Simulation summary

Crystal	Symmetry	Theory	Remark	Result
tetragonal SrMnP	P4/nmm, no. 129	LDA	other calculations of this phase find no net moment	magnetic moment per formula unit 1.34 μB
orthorhombic Ag2VAlO4	Imma, no. 74	r2SCAN	-	magnetic moment 0.00 μB per formula unit
tetragonal UAu2Bi7	P4/nmm, no. 129	r2SCAN	-	magnetic moment 0.00 μB/formula unit
tetragonal nickel ferrite	I-42d, no. 122	r2SCAN	the magnetic order is undecided	total magnetic moment 2.00 μB/formula unit
cubic Tl3ZnCl5	Fm-3m, no. 225	r²SCAN+rVV10	-	magnetic moment 0.00 μB/formula unit
tetragonal silver metaphosphate	P41, no. 76	PBE	-	magnetic moment 0.00 μB per formula unit
Co2Se2BrCl	Pmm2	r²SCAN+rVV10	the magnetic order is undecided	net magnetic moment 0.05 μB/formula unit
cubic ruthenium carbide	F-43m, no. 216	r²SCAN+rVV10	-	magnetic moment per formula unit 0.00 μB
orthorhombic strontium pyroniobate	Cmcm, no. 63	r²SCANh	-	magnetic moment 0.00 μB per formula unit
Re3OsN	P-3m1	r2SCAN	-	net magnetic moment 0.00 μB per formula unit
almandine (Fe3Al2Si3O12)	-	BEEF-vdW	in its own antiferromagnetic order	total magnetic moment 0.00 μB/formula unit
tetragonal In3GaSb4	I-42m, no. 121	HSE06+D3	-	total magnetic moment 0.00 μB per formula unit
tetragonal ScMn3Au12	P4/mmm, no. 123	r2SCAN	not the ground state	total magnetic moment per formula unit 13.73 μB
monoclinic Sr2YHfO6	P21/c, no. 14	r2SCAN	-	magnetic moment 1.0 μB/formula unit
ScMgZrNb2Al5	R-3m	r2SCAN	-	net moment 0.00 μB/formula unit
Tb2NiIr	P21/m	r2SCAN	4f moments left out	total magnetic moment 0.00 μB/formula unit
tetragonal MnRuSi2	P4/mmm, no. 123	r2SCAN	-	net magnetic moment 0.55 μB/formula unit
Co2PdPt	P4/mmm	LDA (VWN)	-	magnetic moment 4.48 μB per formula unit
Sc4FeRu3	Im-3m	MS0	another spin order may be lower	magnetic moment 3.18 μB per formula unit
rhombohedral LuBiTe3	R3m, no. 160	r²SCAN+D4	-	net moment per formula unit 0.00 μB
Tm2GeI2	R-3m	vdW-DF-cx	4f moments left out	net magnetic moment per formula unit 0.00 μB
TbPtP	P-6m2	HSE06	other calculations of this phase find no net moment	magnetic moment 6.18 μB/formula unit
trigonal Sr3Pb2Bi2Te2S6	P-3m1, no. 164	r²SCAN+rVV10	-	net magnetic moment 0.00 μB/formula unit
trigonal MgZn2As2	P-3m1, no. 164	HSE06	-	total magnetic moment 0.00 μB per formula unit